Simulation summary

HSE06 gives a (001) slab of AlCuGeS₄ [I4̄, No. 82] (Ge-terminated, with 2 S beneath, from the bulk band edges) a valence band maximum below the vacuum level of 5.84 eV.